Computed values

At the r2SCAN+rVV10 and HSE06 level, CrGeSe3 in No. 148 shows a highest polar longitudinal frequency of 300 cm-1.